Computed values

Ag4TiSnS6 in P3 / r²SCAN+rVV10 / magnetization M 0.00 μB/atom
rhombohedral Ca3FeRhO6 in R-3c / r²SCAN+U / mean Ca on-site force constant 118 N/m / mean Fe on-site force constant 218 N/m / mean Rh on-site force constant 597 N/m / mean O on-site force constant 176 N/m
AgGeIrO6 in C2/c / DFT-HSE06 / high-frequency dielectric constant ε∞ 9.68 / n 3.11 / birefringence 0.260 / electronic zero-frequency reflectivity R(0) 0.264 / electronic contribution to the polarizability 18.4 Å³ per formula unit
monoclinic La4IrO7 in C2/m / DFT-r2SCAN / heat of formation -3.16 eV per atom
SrMg2Hf2O7 in I4/mmm / DFT-r2SCAN / B0 163 GPa
hexagonal ZrMn6GaGe5 in P-6m2 / DFT-r2SCAN (remark: metallic, and in good metals electrons carry most of the heat) / Pugh's ductility index (B/G) 1.38 / longitudinal wave speed cL 5.96 km s⁻¹ / speed of sound (transverse waves) 3.62 km s⁻¹ / average speed of sound 4.00 km s⁻¹ / TD 491 K / minimum lattice thermal conductivity κ_min 1.3 W m⁻¹ K⁻¹
triclinic BaMnP2O7 in P-1 / r²SCAN+U / elastic tensor component C45 4.9 GPa / elastic tensor component C46 3.8 GPa / elastic tensor component C56 -3.0 GPa
tetragonal RuAgSn4 in I4/mcm / r²SCAN+rVV10 / magnetization M 0.00 μB/atom
C4H6FO6Tb in C2/m / r²SCAN+rVV10 (remark: has imaginary modes; without LO-TO splitting) / maximum zone-center phonon frequency (no LO-TO splitting) 3521 1/cm
cubic SrLa2O4 in Fd-3m / DFT-r2SCAN / Vzz(Sr) 0.00 ×10²¹ V/m² / Vzz(La) -11.7 ×10²¹ V/m² / η of the EFG at La 0.00 / absolute value of eQV_zz/h at the lanthanum nucleus 58.2 MHz / maximum lanthanum nuclear quadrupole resonance (NQR) frequency 12.5 MHz / Vzz(O) 0.28 ×10²¹ V/m²
tetragonal Cd4SnSe5 in I4/mmm, ε_[110] = -1%, uniaxial / DFT-r2SCAN / lowest zone-center optical phonon frequency (negative if imaginary) 33.23 1/cm
rhombohedral MoAu3 in R-3m / DFT-PBEsol (remark: without LO-TO splitting) / maximum zone-center phonon frequency (no LO-TO splitting) 202 1/cm
triclinic ordered LiGa0.25Al0.75O2 in P1 / DFT-r2SCAN / calculated density 3.11 g/cm³ / decomposition energy ΔEd (compound minus competing phases) 6 meV atom⁻¹ / cohesive energy Ec 5.44 eV per atom
orthorhombic NdNiC2 in Amm2 / DFT-r2SCAN / superconducting gap Δ neglecting 4f magnetic moments 0.81 meV / superconducting gap spread without 4f moments 39 % / London penetration length excluding 4f moments 79 nm / superconducting ξ with 4f magnetism excluded 57 nm / electronic heat capacity coefficient renormalised by electron-phonon coupling 6.0 mJ/(K² mol of formula units) / N(EF) for both spins 0.39 per eV per atom
monoclinic Au5In2Ga2 in C2/m / DFT-r2SCAN (remark: elastically unstable) / elastic tensor component C44 -2.3 GPa / elastic tensor component C55 14.7 GPa / elastic tensor component C66 2.8 GPa / elastic tensor component C15 4.1 GPa / elastic tensor component C25 -3.4 GPa / elastic tensor component C35 -3.4 GPa
monoclinic antimony sulfobromide (SbSBr) in C2/m, at a pressure of 8 GPa / HSE06+D3 / lowest zone-center optical phonon frequency (negative if imaginary) 63.69 1/cm
(111) half-Heusler YNiSb surface, top layer Y, then Ni, from the bulk band edges / DFT-HSE06 / surface EA 2.79 eV
sodalite-type tetracalcium trialuminate, substitutional Rh impurity at the Al site (Rh_Al), 1 out of 12 / DFT-r2SCAN / average of the 4 shortest interatomic distances from the doping site 1.956 Å / change in cell volume per atom -1.152 %
MgZrHg in P4/nmm, on the lattice of MgZrZn / PET-MAD-S 1.6 (machine-learned potential) (remark: doubtful: it relaxed to a cell whose proportions differ from the given one's by over 8%) / Hill-averaged shear modulus GH 26.39 GPa / modulus of elasticity (Hill average) 72.66 GPa / elastic stiffness constant C11 126.9 GPa / elastic stiffness constant C12 69.15 GPa / elastic stiffness constant C13 97.66 GPa / elastic stiffness constant C33 105.2 GPa
trigonal MgMnPtO6 in P-31c / DFT-r2SCAN / d ln M/d ln V 1.04 / bulk modulus of elasticity 201 GPa
rhombohedral Y3InO6 in R-3, In self-interstitial (In_i) / r²SCAN with HSE06 band edges / ZPL for capture of a valence-band hole (initial charge state +1) 3.05 eV
LiPbRhF6 in P-31c / DFT-r2SCAN / energy above the convex hull 9 meV atom⁻¹ / cohesive energy Ec 4.06 eV per atom / calculated density 5.64 g/cm³ / ΔEf with SOC -2.343 eV per atom
monoclinic phosphorus (P) in P2/m, ε_[010] = -0.5%, uniaxial / HSE06+D3(BJ) / lowest zone-center optical phonon frequency (negative if imaginary) 149.4 1/cm
AgCu2SnTe4 in I-42m / r²SCAN+rVV10 / Vzz(Sn) -1.59 ×10²¹ V/m² / η of the EFG at Sn 0.00 / Vzz(Te) 37.1 ×10²¹ V/m² / η of the EFG at Te 0.04
Nb3V8Au in P3m1 / DFT-r2SCAN / average partial charge on niobium by Bader partitioning 0.51 e / average partial charge on vanadium by Bader partitioning 0.01 e / average partial charge on gold by Bader partitioning -1.57 e
rhombohedral MgPd4Ga2Al in R-3m / DFT-r2SCAN / Vzz(Mg) -0.05 ×10²¹ V/m² / η of the EFG at Mg 0.00 / absolute value of eQV_zz/h at the magnesium nucleus 0.235 MHz / maximum magnesium nuclear quadrupole resonance (NQR) frequency 0.071 MHz / Vzz(Ga) 1.22 ×10²¹ V/m² / η of the EFG at Ga 0.00
orthorhombic CsCoCl3·2H2O in Pcca / r²SCAN+U / RMS atomic displacement (Cl, a axis, 298 K) 0.130 Å / rms displacement u_rms of Cl along [010] at T = 298 K 0.164 Å / rms displacement of Cl along c at 298 K 0.140 Å
tetragonal ErAgS2 in I41md, free holes / DFT-HSE06 / largest ratio of power factor to scattering time at room temperature 18 ×10¹⁰ W/(m K² s) / largest ratio of power factor to scattering time at 600 K 39 ×10¹⁰ W/(m K² s) / largest ratio of power factor to scattering time at 900 K 58 ×10¹⁰ W/(m K² s)
tetragonal tungsten oxytetrafluoride (WOF4) in I4, substitutional Nb impurity at the W site (Nb_W) / r²SCAN+rVV10 with HSE06 band edges (remark: further charges may be stable) / photoluminescence linewidth at room temperature for recombination of a conduction-band electron with the defect in charge state 0 0.85 eV
BaCuBe2F8 in C2/m / r²SCAN+U / Vzz(Ba) -16.4 ×10²¹ V/m² / η of the EFG at Ba 0.35 / absolute value of eQV_zz/h at the barium nucleus 93.8 MHz / maximum barium nuclear quadrupole resonance (NQR) frequency 47.9 MHz / Vzz(Cu) 27.5 ×10²¹ V/m² / η of the EFG at Cu 0.10
monoclinic GdCuS2 in P21/c / DFT-HSE06 (remark: without scattering by spins) / phonon thermal conductivity along a at room temperature from the BTE with HSE06 force constants 1.61 W m⁻¹ K⁻¹ / phononic thermal conductivity κph parallel to the crystallographic b axis at room temperature from the BTE at the HSE06 level 2.04 W m⁻¹ K⁻¹ / BTE-predicted c-direction phonon thermal conductivity κph at room temperature in HSE06 1.87 W m⁻¹ K⁻¹ / directionally averaged lattice thermal conductivity κL of the isotopically pure crystal at room temperature from the HSE06 phonon BTE 1.84 W m⁻¹ K⁻¹ / highest principal lattice thermal conductivity at room temperature from the Peierls–Boltzmann equation with the HSE06 hybrid functional 2.04 W m⁻¹ K⁻¹
amorphous Ta52Ba19Ga17Ge12 oxide / r²SCAN+rVV10 (remark: a learned potential made the glass) / κ_min (Cahill-Pohl, 300 K) 0.70 W m⁻¹ K⁻¹ / high-temperature amorphous limit of thermal conductivity (Cahill–Pohl) 0.75 W m⁻¹ K⁻¹ / vL 3.93 km s⁻¹ / transverse sound speed cT 2.08 km s⁻¹